We ran r²SCAN+rVV10 with independent particles and HSE06's gap, at 589 nm on Cu3 Se2 Ta1 Te2 [#35] and found that its optical birefringence at λ = 589 nm (provided ħω is below the direct bandgap) is 0.186 and its sub-direct-gap refractive index n(589 nm) is 3.26.